Simulation summary

BaMg2Cu2 [I4/mmm] / HSE12s / unit cell volume (Z = 2) 249.0 Å³
CsAg2CuSe3 [P42/mmc, #131] / r2SCAN+rVV10 / unit cell volume (14 atoms) 362.6 Å³ / volume per atom 25.90 Å³
Sn2HfGeSi2N8 [Cm] / PBEsol / unit cell volume 309.3 Å³ / number of atoms in the cell 28
Y2CBr [P63/mmc, #194] / r2SCAN / unit cell volume (Z = 2) 166.1 Å³ / volume per atom 20.76 Å³